With r²SCAN, we obtain for BiNi₂La₅ (space group No. 140) a plasma energy ħω_p of 2.09 eV, a √⟨v_F²⟩ of 2.40 ×10⁵ m/s, an electrical resistivity times electron MFP of 29.3 ×10⁻¹⁶ Ω m², a lowest Drude plasma frequency of 1.90 eV, a highest plasma frequency ωp in any direction of 2.18 eV and a ρλ along the most favorable axis of 27.1 ×10⁻¹⁶ Ω m².
With r2SCAN+rVV10, we obtain for In₃La₂CaTe₆ (space group No. 12) a plasma energy ħω_p of 1.73 eV, a √⟨v_F²⟩ of 3.07 ×10⁵ m/s, an electrical resistivity times electron MFP of 54.2 ×10⁻¹⁶ Ω m², a lowest Drude plasma frequency of 1.52 eV, a highest plasma frequency ωp in any direction of 1.85 eV and a ρλ along the most favorable axis of 47.5 ×10⁻¹⁶ Ω m².
Calculations on Pd₂MgY₆ (space group No. 71) with r²SCAN yield a plasma energy ħω_p of 1.59 eV, a √⟨v_F²⟩ of 1.68 ×10⁵ m/s, an electrical resistivity times electron MFP of 36.2 ×10⁻¹⁶ Ω m², a lowest Drude plasma frequency of 1.31 eV, a highest plasma frequency ωp in any direction of 1.92 eV and a ρλ along the most favorable axis of 26.6 ×10⁻¹⁶ Ω m².
Calculations on BaMnAl4 (space group Pmma) with r²SCAN yield a plasma energy ħω_p of 2.27 eV, a √⟨v_F²⟩ of 3.93 ×10⁵ m/s, an electrical resistivity times electron MFP of 40.3 ×10⁻¹⁶ Ω m², a lowest Drude plasma frequency of 0.89 eV, a highest plasma frequency ωp in any direction of 2.99 eV and a ρλ along the most favorable axis of 23.5 ×10⁻¹⁶ Ω m².
With r²SCAN, we obtain for Al₄PtIrY₂ (space group No. 38) a plasma energy ħω_p of 3.90 eV, a √⟨v_F²⟩ of 4.51 ×10⁵ m/s, an electrical resistivity times electron MFP of 16.1 ×10⁻¹⁶ Ω m², a lowest Drude plasma frequency of 3.11 eV, a highest plasma frequency ωp in any direction of 4.78 eV and a ρλ along the most favorable axis of 11.2 ×10⁻¹⁶ Ω m².
Calculations on Fe₅Sc₂C₄ (space group No. 69) with r²SCAN yield a plasma energy ħω_p of 3.16 eV, a √⟨v_F²⟩ of 2.37 ×10⁵ m/s, an electrical resistivity times electron MFP of 12.5 ×10⁻¹⁶ Ω m², a lowest Drude plasma frequency of 2.67 eV, a highest plasma frequency ωp in any direction of 3.43 eV and a ρλ along the most favorable axis of 10.8 ×10⁻¹⁶ Ω m².
With r²SCAN, we obtain for Pt₅TiMg₄ (space group No. 123) a plasma energy ħω_p of 5.32 eV, a √⟨v_F²⟩ of 6.63 ×10⁵ m/s, an electrical resistivity times electron MFP of 13.0 ×10⁻¹⁶ Ω m², a lowest Drude plasma frequency of 4.99 eV, a highest plasma frequency ωp in any direction of 5.91 eV and a ρλ along the most favorable axis of 10.9 ×10⁻¹⁶ Ω m².
With r²SCAN, we obtain for Al₃RhHf₂ (space group No. 166) a plasma energy ħω_p of 4.03 eV, a √⟨v_F²⟩ of 4.11 ×10⁵ m/s, an electrical resistivity times electron MFP of 13.4 ×10⁻¹⁶ Ω m², a lowest Drude plasma frequency of 3.75 eV, a highest plasma frequency ωp in any direction of 4.53 eV and a ρλ along the most favorable axis of 10.5 ×10⁻¹⁶ Ω m².